Simulation summary

- Zr2SbP (P63/mmc): hybrid DFT (HSE06) calculated band gap 0.00 eV
- Sr2MgBN3 (P4/mmm): hybrid DFT (HSE06) calculated band gap 1.37 eV
- C2H12F6N6Ti (C2/m), pressurized to 8 GPa: sX-LDA calculated band gap 3.82 eV
- Rb2ZrTe3O12 (R-3m): hybrid DFT (HSE06) calculated band gap 3.55 eV
- Sr2PtIrO6 (C2/m): DFT (r2SCAN) calculated band gap 0.31 eV
- WIr2Co (I4/mmm): hybrid DFT (HSE06) calculated band gap 0.00 eV
- AlRuO3 (P2/c): DFT (r2SCAN) calculated band gap 0.12 eV
- Sr2ZrBiO6 (P2_1/c), +0.75% axial strain in the [010] direction: DFT (PBEsol) calculated band gap 0.00 eV